Simulation summary

amorphous 59TiO₂-41PbO (mol%)
functional: r²SCAN+rVV10
remark: a learned potential made the glass
electronic dielectric constant: 5.23
zero-frequency dielectric constant: 29.4

amorphous 54.9SiO₂-20.3Al₂O₃-10.5B₂O₃-14.4MgO (mol%)
functional: r²SCAN+rVV10
remark: a learned potential made the glass
electronic dielectric constant: 2.39
zero-frequency dielectric constant: 6.32

amorphous Ge₂₅S₆₇Se₈
functional: r²SCAN+rVV10
remark: a learned potential made the glass
electronic dielectric constant: 4.41
zero-frequency dielectric constant: 5.58

amorphous Si₂₂Se₇₈
functional: r²SCAN+rVV10
remark: a learned potential made the glass
electronic dielectric constant: 5.19
zero-frequency dielectric constant: 6.27

amorphous Sb₃₄As₁₃Se₅₃
functional: r²SCAN+rVV10
remark: a learned potential made the glass
electronic dielectric constant: 11.2
zero-frequency dielectric constant: 23.7

amorphous 66.7Al₂O₃-33.3GeO₂ (mol%)
functional: r²SCAN+rVV10
remark: a learned potential made the glass
electronic dielectric constant: 2.93
zero-frequency dielectric constant: 8.59

amorphous Si₀.₇₉B₀.₂₁O₁.₃₇₈N₀.₃₄₅
functional: r²SCAN+rVV10
remark: a learned potential made the glass; the cells have voids
electronic dielectric constant: 2.41
zero-frequency dielectric constant: 4.36

amorphous Hf70Sr19Zr11 oxide
functional: r²SCAN+rVV10
remark: a learned potential made the glass
electronic dielectric constant: 4.04
zero-frequency dielectric constant: 17.8